Calculated properties

formula; symmetry; theory; shear modulus [GPa]; Young's modulus [GPa]; Poisson ratio; density [g/cm³]; hydrostatic bulk modulus [GPa]; universal anisotropy index
CaMn2Al10; Cmcm; DFT (r2SCAN); 59.1; 143; 0.21; 3.27; 81.7; 0.10